- B1 O2 Se1 Y1 in Cmc2₁, -1.2% uniaxial strain along [010]: SG4 mean electron mass 1.20 electron masses
- orthorhombic SrZrO₃ in Pnma, +3% biaxial strain in the (100) plane: r2SCAN meta-GGA mean electron mass 0.64 electron masses
- Al5 P1 Sb4 in R3m, +0.5% biaxial strain in the (0001) plane: OFR2 mean electron mass 0.16 electron masses
- RbAuBr2Cl2 in C2/c: r2SCAN+rVV10 mean electron mass 5.70 electron masses
- RbCdGaF6 in Imma: r2SCAN meta-GGA mean electron mass 0.57 electron masses
- Ca3 Gd1 Sb3 in Cc: r2SCAN+rVV10 mean electron mass 1.10 electron masses
- TlNbV2O8 in Pnma: r2SCAN meta-GGA mean electron mass 3.20 electron masses
- C₂H₇N in P2₁/c: r2SCAN+rVV10 mean electron mass 2.30 electron masses
- Br2 Cl6 Os1 in P2₁/c: r2SCAN+rVV10 mean electron mass 5.90 electron masses
- C₁₃H₁₂F₂N₂O₄ in Pc: r2SCAN+rVV10 mean electron mass 5.40 electron masses
- Cl8 K1 Sb1 Sr2 in P2/m: r2SCAN+rVV10 mean electron mass 1.30 electron masses
- Ca1 Mg3 O12 in C2: r2SCAN meta-GGA mean electron mass 1.64 electron masses
- C₁₆H₁₄N₄O₃S in P1̄: r2SCAN+rVV10 mean electron mass 6.60 electron masses
- Al2 Br4 Cl4 Pt1 in C2/m: r2SCAN+rVV10 mean electron mass 4.00 electron masses
- Cd1 Cs2 Na2 P2 in R3̄m: r2SCAN meta-GGA mean electron mass 0.30 electron masses
- Ag2 Be1 S4 Si1 in I4̄2m: DFT-LDA mean electron mass 0.25 electron masses
- pirquitasite (Ag₂ZnSnS₄) in I4̄: HSE06 with spin-orbit coupling where it matters, over all directions mean electron mass 0.20 electron masses
- O12 Rb1 Sb3 Zn4 in R3: r2SCAN meta-GGA mean electron mass 0.29 electron masses
- RbHC₄O₄Cl₆ in C2/c: r2SCAN+rVV10 mean electron mass 3.20 electron masses
- Ge2ClF4 in P1: r2SCAN meta-GGA mean electron mass 1.10 electron masses
- Bi2 O1 S2 in Cmc2₁: r2SCAN meta-GGA mean electron mass 0.50 electron masses
- Li1 Sc1 Se2 in R3m: HLE17 mean electron mass 1.12 electron masses
- Rb3U2NpSe6 in C2/m: r2SCAN+rVV10 mean electron mass 0.59 electron masses
- Mg1 Se2 Zn1 in R3m: r2SCAN+rVV10 mean electron mass 0.17 electron masses